{"formula": "Th2Mo2C3", "sg": "C2/m", "xc": "r2SCAN", "conventional cell volume [Å³]": 225.1, "number of atoms in the cell": 14}
{"formula": "TiRuO3", "sg": "R-3", "xc": "HSE06", "cell volume V (hexagonal axes, 30 atoms) [Å³]": 309.6}
{"formula": "orthorhombic caesium lead bromide", "xc": "rev-vdW-DF2", "remark": "it relaxed far from the starting structure", "cell volume V [Å³]": 791.4, "number of formula units Z": 4}
{"formula": "Pd3B", "sg": "Pnma", "xc": "r2SCAN", "conventional cell volume [Å³]": 203.4, "number of atoms in the cell": 16}
{"formula": "V36Rh17IrC18", "sg": "P-6m2", "xc": "r2SCAN", "unit cell volume (72 atoms) [Å³]": 817.9, "volume per atom [Å³]": 11.36}
{"formula": "moganite (SiO2)", "sg": "C2/c", "xc": "MACE-MPA-0 (machine-learned potential)", "volume of the conventional unit cell [Å³]": 495.1, "number of formula units Z": 12}
{"formula": "IrPtB", "sg": "P-3m1", "xc": "r2SCAN+rVV10", "cell volume [Å³]": 72.78, "number of atoms in the cell": 6, "volume per atom [Å³]": 12.13}
{"formula": "Cd4SSe3", "sg": "I-42m", "xc": "r2SCAN", "conventional cell volume [Å³]": 447.0, "number of atoms in the cell": 16, "volume per atom [Å³]": 27.94}